{"compound": "ordered RbBr₀.₈Cl₀.₂", "space_group": "#139", "method": "r2SCAN+rVV10", "average net Bader charge per Rb atom [e]": 0.84, "average net Bader charge per Br atom [e]": -0.83, "average net Bader charge per Cl atom [e]": -0.86}
{"compound": "CuAg₅S₃", "space_group": "#12", "method": "r2SCAN", "average net Bader charge per Ag atom [e]": 0.35, "average net Bader charge per Cu atom [e]": 0.50, "average net Bader charge per S atom [e]": -0.76}
{"compound": "Zr₆CoCl₁₅", "space_group": "#229", "method": "r2SCAN", "average net Bader charge per Co atom [e]": -2.23, "average net Bader charge per Zr atom [e]": 2.06, "average net Bader charge per Cl atom [e]": -0.67}
{"compound": "ordered Ag₃Ta₀.₅Nb₀.₅Te₄", "space_group": "#115", "method": "r2SCAN+rVV10", "average net Bader charge per Ag atom [e]": 0.04, "average net Bader charge per Ta atom [e]": 1.40, "average net Bader charge per Nb atom [e]": 1.32, "average net Bader charge per Te atom [e]": -0.37}
{"compound": "AuAg₄Ca₅", "space_group": "#123", "method": "r2SCAN", "average net Bader charge per Ca atom [e]": 1.35, "average net Bader charge per Ag atom [e]": -1.30, "average net Bader charge per Au atom [e]": -1.53}
{"compound": "Ti₃PN", "space_group": "#63", "method": "r2SCAN", "average net Bader charge per Ti atom [e]": 1.29, "average net Bader charge per P atom [e]": -1.98, "average net Bader charge per N atom [e]": -1.89}
{"compound": "PuAgFrSe₃", "space_group": "#63", "method": "r2SCAN+rVV10", "average net Bader charge per Fr atom [e]": 0.81, "average net Bader charge per Ag atom [e]": 0.19, "average net Bader charge per Pu atom [e]": 1.80, "average net Bader charge per Se atom [e]": -0.93}
{"compound": "AlSr₈", "space_group": "#139", "method": "r2SCAN", "average net Bader charge per Sr atom [e]": 0.33, "average net Bader charge per Al atom [e]": -2.67}
{"compound": "C₁₄H₁₂N₄O₂S", "space_group": "#2", "method": "r2SCAN+rVV10", "average net Bader charge per C atom [e]": 0.26, "average net Bader charge per H atom [e]": 0.16, "average net Bader charge per O atom [e]": -1.23, "average net Bader charge per N atom [e]": -0.85, "average net Bader charge per S atom [e]": 0.26}
{"compound": "CrBa₃N₃", "space_group": "#63", "method": "r2SCAN", "average net Bader charge per Ba atom [e]": 1.23, "average net Bader charge per Cr atom [e]": 1.09, "average net Bader charge per N atom [e]": -1.59}
{"compound": "Ga₄Cu₃PdCa₂", "space_group": "#115", "method": "r2SCAN", "average net Bader charge per Ca atom [e]": 1.41, "average net Bader charge per Pd atom [e]": -0.83, "average net Bader charge per Cu atom [e]": -0.52, "average net Bader charge per Ga atom [e]": -0.11}
{"compound": "bct erbium rhodium boride", "method": "r2SCAN", "average net Bader charge per Er atom [e]": 1.78, "average net Bader charge per Rh atom [e]": -0.33, "average net Bader charge per B atom [e]": -0.11}